Simulation summary

formula & symmetry & system & functional & remark & result & observed \\
\hline
Ga$_{4}$IrRu$_{3}$ & Pmmm & - & DFT (r2SCAN) & - & spin polarization P at the Fermi energy -15 % & - \\
Cr$_{3}$NbTi$_{2}$Si$_{3}$ & Amm2 & double counting: fixed, bands: r2scan, kelvin: 600 & r²SCAN+DMFT at 600 K with a fixed double counting, paramagnetic & - & DMFT gap in the paramagnetic phase 0.0 eV; largest long-lived local moment along one axis in paramagnetic DMFT 0.80 Bohr magnetons; maximum instantaneous local moment along a single axis (DMFT) 2.11 Bohr magnetons & - \\
GaV$_{6}$P & Pm$\bar{3}$ & - & DFT (r2SCAN) & - & bulk modulus 200 GPa & - \\
AlNiPdHf & F$\bar{4}$3m & - & DFT (LDA) & - & volume per atom 14.5 Å³/atom & - \\
SnMgS$_{2}$ & R$\bar{3}$m & P = 2 GPa & hybrid DFT (HSE06) & - & computed minimum direct band gap 0.921 eV & - \\
CsCl-type AlIr & - & +1.5% (110) biaxial strain & DFT (PBEsol) & - & volume per atom 13.6 Å³/atom & - \\
gold (Au) & - & -3% (111) biaxial strain & r²SCAN+rVV10 & - & electronic density of states near the Fermi level (within about 0.2 eV) 0.266 states/eV per atom; mean carrier speed at the Fermi energy 14.41 10⁵ m/s; free-carrier plasma energy averaged over all directions 9.266 eV; intraband plasma energy for polarisation parallel to the basal plane 9.366 eV; unscreened plasma frequency along c 9.062 eV; ρ$_{0λ}$ averaged over transport directions 8.350 10⁻¹⁶ Ω m² & unstrained Au (Fm-3m): plasma energy 9.03 eV, plasma energy 8.6 eV (Drude model) \\
Na2MgCdAs2 & P-4m2 & - & DFT (PBEsol) & without LO-TO splitting & highest Γ-point phonon frequency 269 1/cm & - \\
colquiriite-type NiCaLiF$_{6}$ & - & neutral fluorine-site vacancy (V$_{\mathrm{F}}$), at the F-rich extreme & r²SCAN+U & - & change in total magnetic moment 1 Bohr magnetons & - \\
Bi$_{4}$Rh$_{3}$Ba$_{2}$ & Fmmm & - & r²SCAN+rVV10 & - & E$_{form}$ -0.52 eV atom⁻¹ & - \\
SnAg$_{2}$TeSe$_{2}$ & Cmc2$_{1}$ & (101) slab & r²SCAN+rVV10 & - & surface energy σ 0.38 J/m2 & - \\
barium iridium trioxide (BaIrO$_{3}$) & C2/c & - & DFT (r2SCAN) & - & E$_{hull}$ 38 meV per atom; E$_{coh}$ per atom 5.32 eV atom⁻¹; ρ 9.16 g/cc; formation energy E$_{f}$ calculated with spin–orbit coupling (SOC) -1.819 eV atom⁻¹ & density 9.17 g/cm³ (6H, crystallographic density) \\
Cu$_{3}$O$_{4}$ & P4/m & temperature: 300 & Boltzmann equation in PET-MAD, on a structure that the potential relaxed and DFT didn't & - & direction-averaged lattice thermal conductivity at 300 K from the phonon BTE with a machine-learning interatomic potential 55.63 W/m-K; MLIP-BTE lattice thermal conductivity κ$_{L}$ in the best-conducting direction at 300 K 116.11 W/m-K; lowest principal lattice thermal conductivity (LTC) at 300 K from a phonon BTE calculation with a machine learning potential (MLP) 25.39 W/m-K; κ$_{L}$ anisotropy (max/min) at 300 K from the phonon BTE with an ML potential 4.57; Tr(κ$_{L}$)/3 of the isotope-pure crystal at 300 K from the phonon Boltzmann equation with an ML interatomic potential 58.86 W/m-K; average phonon linewidth-to-frequency ratio at 300 K from the Boltzmann transport equation with a machine-learned interatomic potential 0.58 % & - \\
amorphous zinc tin oxide (Sn/(Zn+Sn) = 0.37) & - & - & DFT (r2SCAN) & a learned potential made the glass & low-frequency dielectric constant 14.266 & - \\
PdNi$_{4}$Mo & F$\bar{4}$3m & - & DFT (r2SCAN) & - & L* 86; a* coordinate in CIELAB color space 4; CIELAB b* (+ yellow, − blue) 5; metric chroma C*$_{ab}$ 6 & - \\
KUI2Br8 & P-1 & - & r²SCAN+rVV10 & - & number of electrons in occupied 3p states per K atom 6.0; occupied K 3p band center relative to the valence band maximum -12.62 eV; number of electrons in occupied 6d states per U atom 2.5; number of electrons in occupied 5f states per U atom 2.8; occupied U 5f band center relative to the valence band maximum -1.23 eV; number of electrons in occupied 5p states per I atom 4.9 & - \\
ZnSiAsP & I212121 & holes & r²SCAN+SOC & - & Seebeck coefficient at 300 K and a carrier concentration of 1e+18 cm⁻³ 448 uV/K; Seebeck coefficient at 300 K and a carrier concentration of 1e+19 cm⁻³ 268 uV/K; Seebeck coefficient at 300 K and a carrier concentration of 1e+20 cm⁻³ 133 uV/K; Seebeck coefficient at 300 K and a carrier concentration of 1e+21 cm⁻³ 50 uV/K & - \\
rhombohedral RbTbSe$_{2}$ (0001)/cubic hafnium oxide (111) heterojunction & - & - & r²SCAN+rVV10 with HSE06 band edges & 4f levels left out & valence-band offset (film minus the substrate) 4.94 eV; conduction-band offset (film minus the substrate) 2.05 eV & - \\
Ru$_{2}$As$_{3}$P & Pm & (001)-plane biaxial strain: +2.4%, cell clamped out of plane & hybrid DFT (HSE06) & - & mean nearest-neighbour (NN) spacing 2.412 Å; minimum first-shell distance around As 2.442 Å; distance from arsenic to the furthest atom in its first coordination sphere 2.544 Å & - \\
Zn$_{3}$Au$_{2}$Ca & C2/m & - & DFT (r2SCAN) & - & real dielectric function ε$_{1}$(633 nm) -16; dielectric loss factor ε″ at 633 nm wavelength 13 & - \\
Zn$_{2}$Pd$_{3}$Hf$_{2}$ & C2/m & - & DFT (r2SCAN) & - & optical reflectivity R at 450 nm 38 %; optical reflectivity R at 550 nm 48 %; optical reflectivity R at 633 nm 56 %; optical reflectivity R at 650 nm 57 % & - \\
AlInBeSe$_{4}$ & I$\bar{4}$ & - & r²SCAN+SOC & - & energy separation between the VBM and the split-off band 0.37 eV; valence-band spin splitting 0.00 meV; conduction band spin-splitting energy 0.00 meV; spin-splitting parameter α of the conduction band 0.07 eV Å & - \\
La3Y2LuSb3As3 & Cm & - & DFT (r2SCAN) & - & volume per atom 29.4 Å³/atom & - \\
CoMgP$_{4}$O$_{12}$ & C2/c & - & r²SCAN+U & without LO-TO splitting & highest Γ-point phonon frequency 1338 1/cm & - \\